Formula & Space group & Case & Theory & Work function [eV] \\
\hline
(110)-oriented La$_{2}$Rh$_{3}$Sn$_{5}$ surface & Ibam & terminated by La over 2 Sn & r2SCAN meta-GGA & 3.5 \\
(100)-oriented Y$_{4}$GaS$_{3}$ surface & I4/mmm & - & r2SCAN meta-GGA & 3.0 \\
MnCoAs & Pnma & (112) surface & r2SCAN meta-GGA & 4.4 \\
(201)-oriented MnFeSi$_{2}$ surface & P2$_{1}$ & - & r2SCAN meta-GGA & 4.7 \\
(101)-oriented BeZnSi$_{2}$P$_{4}$ surface & I-4 & terminated by half a plane of Zn over P & r2SCAN meta-GGA & 4.8 \\
(10-11)-oriented ScZrAu$_{2}$Ga$_{2}$ surface & P-6m2 & terminated by half a plane of Au over Zr & r2SCAN meta-GGA & 4.0 \\
HfZrAsP & P-6m2 & (11-20) surface, 9.2 Å film & DFT (PBEsol) & 4.0 \\
(100)-oriented inverse perovskite Ba$_{3}$PbO surface & Pm-3m & terminated by half a plane of Ba$_{2}$O over BaPb & r²SCAN+rVV10 & 1.8 \\
Ca2Ir2InSn3 & Cm & (001) surface, ending in Sn over CaIr & r2SCAN meta-GGA & 4.2 \\
Pt3Ge & I4/mcm & (101) surface, ending in Pt over PtGe & r2SCAN meta-GGA & 5.3 \\
(100)-oriented Sr$_{4}$ZnIn$_{3}$ surface & P4/mmm & terminated by ZnIn$_{3}$ over 4 Sr & r2SCAN meta-GGA & 4.0 \\
(001)-oriented Zr$_{2}$PtSi$_{2}$ surface & C2/m & - & r2SCAN meta-GGA & 4.7 \\
(10-10)-oriented Mn$_{3}$Cr$_{2}$Te$_{8}$ surface & P-3m1 & terminated by 2 Te over 2 Mn & r²SCAN+rVV10 & 5.4 \\
(10-13)-oriented Th$_{4}$OsCSb$_{2}$ surface & P-3m1 & - & r2SCAN meta-GGA & 3.7 \\
(012)-oriented SmGdCrNiSi$_{4}$ surface & Pmmn & - & r2SCAN meta-GGA & 3.0 \\
(331)-oriented FeIr$_{2}$Be surface & Fm-3m & - & r2SCAN meta-GGA & 5.0 \\
(11-22)-oriented La$_{5}$Bi$_{3}$ surface & P6$_{3}$/mcm & - & r²SCAN+rVV10 & 3.0 \\
(11-20)-oriented YMgPd surface & P-62m & terminated by half a plane of Mg over 2 Y & r2SCAN meta-GGA & 3.0 \\
(110)-oriented YCo$_{2}$Al$_{10}$ surface & Cmcm & terminated by 2 Al over Al & r2SCAN meta-GGA & 4.3 \\
(0001)-oriented ScSnP$_{2}$ surface & R-3m & - & r2SCAN meta-GGA & 4.6 \\
(100)-oriented Ta$_{4}$Rh$_{5}$ surface & I4/mmm & terminated by Ta$_{2}$Rh over 2 Rh & r2SCAN meta-GGA & 3.8 \\
(001)-oriented Sc$_{5}$As$_{4}$Te surface & Immm & - & r2SCAN meta-GGA & 3.5 \\
Ti6Sn2P & P-62m & (11-20) surface, ending in Ti over 2 Ti & r2SCAN meta-GGA & 3.9 \\
(40-3)-oriented Fe$_{3}$Al$_{4}$ surface & C2/m & - & r2SCAN meta-GGA & 4.5 \\
(100)-oriented Sc$_{3}$IrGa$_{2}$ surface & P4/mmm & terminated by IrGa$_{2}$ over 3 Sc & r2SCAN meta-GGA & 4.4 \\
(010)-oriented BaCd surface & Cmcm & - & r²SCAN+rVV10 & 2.4 \\
(100)-oriented YV$_{2}$Al$_{20}$ surface & Fd-3m & terminated by 2 Al over YAl$_{4}$ & r2SCAN meta-GGA & 4.2 \\
(100)-oriented Cu$_{6}$Al$_{5}$ surface & Cmm2 & - & r2SCAN meta-GGA & 4.7 \\
(101)-oriented Sr$_{2}$FeReO$_{6}$ surface & I4/m & terminated by Fe over O & r2SCAN meta-GGA & 3.6 \\
(101)-oriented Ag$_{4}$Cu surface & I4/m & 10.0 Å film & vdW-DF-C09 & 4.0 \\
Mn2Pd7Sn3 & I4/mmm & (116) surface & r2SCAN meta-GGA & 4.5 \\
(110)-oriented ScZn$_{12}$ surface & I4/mmm & terminated by 2 Zn over 2 Zn and 2 Zn & r2SCAN meta-GGA & 4.7 \\